LaAgTe2 (P21/c); r2SCAN and r2SCAN+rVV10; high-frequency dielectric constant ε∞ 10.7; ε_ion 8.57; optical refractive index 3.27; linear birefringence 0.184; reflectivity below the band gap 0.282; optical polarizability 21.7 Å³ per formula unit
Ag2MgSnS4 (I-4); r2SCAN meta-GGA; high-frequency dielectric constant ε∞ 5.87; ε_ion 2.53; optical refractive index 2.42; linear birefringence 0.033; reflectivity below the band gap 0.173; optical polarizability 28.3 Å³ per formula unit
Ca4Mg3H14 (P-62m); r2SCAN meta-GGA; high-frequency dielectric constant ε∞ 4.02; ε_ion 9.01; optical refractive index 2.01; linear birefringence 0.063; reflectivity below the band gap 0.112; optical polarizability 27.4 Å³ per formula unit
Sc2Te3 (scandium sesquitelluride) (P-31c); r2SCAN and r2SCAN+rVV10; high-frequency dielectric constant ε∞ 12.1; ε_ion 10.8; optical refractive index 3.48; linear birefringence 0.032; reflectivity below the band gap 0.307; optical polarizability 28.2 Å³ per formula unit
LaAl(BO3)2 (R-3); r2SCAN meta-GGA; high-frequency dielectric constant ε∞ 3.26; ε_ion 11.7; optical refractive index 1.81; linear birefringence 0.079; reflectivity below the band gap 0.083; optical polarizability 10.8 Å³ per formula unit
As2Te2S (R-3m); HSE06 hybrid DFT; high-frequency dielectric constant ε∞ 25.9; optical refractive index 5.09; linear birefringence 1.883; reflectivity below the band gap 0.451; optical polarizability 27.3 Å³ per formula unit
Cs2Ag2ZrTe4 (C222); r2SCAN and r2SCAN+rVV10; high-frequency dielectric constant ε∞ 5.69; ε_ion 2.47; optical refractive index 2.39; linear birefringence 0.162; reflectivity below the band gap 0.168; optical polarizability 47.4 Å³ per formula unit
BaLaAuTe2Se (Cmcm); r2SCAN and r2SCAN+rVV10 (remark: has imaginary modes); high-frequency dielectric constant ε∞ 8.31; optical refractive index 2.88; linear birefringence 0.092; reflectivity below the band gap 0.235; optical polarizability 31.9 Å³ per formula unit; highest polar longitudinal optical phonon frequency 179 cm⁻¹
AgAuCl4 (silver tetrachloroaurate) (C2/c); HSE06 hybrid DFT; high-frequency dielectric constant ε∞ 4.06; optical refractive index 2.01; linear birefringence 0.303; reflectivity below the band gap 0.113; optical polarizability 17.3 Å³ per formula unit
Ca2NCl (calcium nitride chloride) (R-3m); r2SCAN meta-GGA; high-frequency dielectric constant ε∞ 4.27; ε_ion 7.98; optical refractive index 2.07; linear birefringence 0.077; reflectivity below the band gap 0.121; optical polarizability 9.43 Å³ per formula unit
ZnIn2Te3S (P1); r2SCAN and r2SCAN+rVV10; high-frequency dielectric constant ε∞ 8.08; ε_ion 3.24; optical refractive index 2.84; linear birefringence 0.158; reflectivity below the band gap 0.230; optical polarizability 36.4 Å³ per formula unit
VSF3 (P21/c); HSE06 hybrid DFT; high-frequency dielectric constant ε∞ 3.31; optical refractive index 1.82; linear birefringence 0.220; reflectivity below the band gap 0.084; optical polarizability 7.67 Å³ per formula unit